According to r²SCAN, Rb₂LiFeH₆ in #164 has a total magnetic moment per atom of 0.00 μB per atom.
At the GGA-PBEsol level, CrRh₄NiGa₂ in #123 shows a total magnetic moment per atom of 0.44 μB per atom.
At the r²SCAN level, CsSrSbO3 in P213 shows a total magnetic moment per atom of 0.00 μB per atom.
At the r²SCAN level, HfTi2Pb2C2 in R-3m shows a total magnetic moment per atom of 0.00 μB per atom.
According to r²SCAN, βII-lithium orthovanadate has a total magnetic moment per atom of 0.00 μB per atom.
According to r²SCAN, NaPuO(PO₄) in #15 has a total magnetic moment per atom of 0.50 μB per atom.
At the r²SCAN+U level, CuNiMnO₄ in #91 shows a total magnetic moment per atom of 0.57 μB per atom.
At the r²SCAN+U level, Tl₂V₅O₁₃ in #107 shows a total magnetic moment per atom of 0.00 μB per atom.